Calculated properties

Crystal  Space group  System  Theory  Remark  net spin moment [Bohr magnetons per atom]
Rb3ReBr2F6  C2/m, monoclinic  -  r2SCAN meta-GGA  -  0.17
CsAgUS3  Cmcm  -  r²SCAN+rVV10  -  0.33
UNi4P2  P42/mnm, tetragonal  -  r2SCAN meta-GGA  -  0.00
LiSc2Mg8  C2/m  -  r2SCAN meta-GGA  -  0.00
CdBe4Te5  I-4m2, tetragonal  -  HSE06 hybrid DFT  -  0.00
LaAg  Cmcm, orthorhombic  -  r2SCAN meta-GGA  -  0.09
SrPd2Bi2  P21/m  -  r²SCAN+rVV10  -  0.00
ZrVS4  P2/m, monoclinic  -  BEEF-vdW  doubtful: it relaxed to a cell whose proportions differ from the given one's by over 8%  0.17
CaLaY2  R-3m  -  r2SCAN meta-GGA  -  0.11
La21Mn8Sn7C12  Fm-3m, cubic  -  r2SCAN meta-GGA  -  0.00
rock-salt YAs  Fm-3m  -  r²SCAN+rVV10  -  0.00
Sc2Pt3Al9  C2/c, monoclinic  -  r2SCAN meta-GGA  -  0.07
Sr2MnSn2O8  C2/m, monoclinic  -  r²SCAN+U  -  0.00
Bi7CuSb24Se48  Cm, monoclinic  -  r²SCAN+rVV10  the magnetic order is undecided  0.00
LiMg2Ti4VN8  P-4m2  -  GGA-PBEsol  the magnetic order is undecided  0.00
KCo(C2H8N2)(CO3)2·H2O  P2/c, monoclinic  -  r²SCAN+U+rVV10  -  0.00
YMn2Sn2  I4/mmm  -  HSE06 hybrid DFT  not the ground state  1.62
SrCa7Ta12O38  R3, rhombohedral  -  r²SCANh  -  0.00
Ba4La2RuSbO12  C2/m, monoclinic  -  r2SCAN meta-GGA  -  0.00
NaSrP  P4/nmm, tetragonal  -  BEEF-vdW  -  0.00
Ba2LaO3  Immm, orthorhombic  -  r²SCAN+rVV10  -  0.00
Ti3MoN  Pm-3m  -  r2SCAN meta-GGA  -  0.00
TaCrNi14  P4/mmm  -  r2SCAN meta-GGA  -  0.36
Cs2SrU3S8  R3m, rhombohedral  -  r²SCAN+rVV10  -  0.43
Ti2AgZn3  P4/mmm, tetragonal  -  r2SCAN meta-GGA  -  0.00
MnPt2Ni3  Pmmm  at 4 GPa  r2SCAN meta-GGA  doubtful: two programs disagree under PBEsol  1.15
Ba2CeTaO6  C2/m, monoclinic  -  r²SCAN+U  -  0.10
Rb2CaEuSb2  P-4m2, tetragonal  -  r²SCAN+rVV10  -  0.00
CeAg2Ga  Fm-3m, cubic  -  GGA-PBEsol  -  0.15
CuTi3V2(PO4)6  P1, triclinic  -  r²SCAN+U  -  0.14
Sc2MnAlC  P4/mmm, tetragonal  -  r2SCAN meta-GGA  -  0.00
SrMg2As2  Pnma, orthorhombic  -  r2SCAN meta-GGA  -  0.00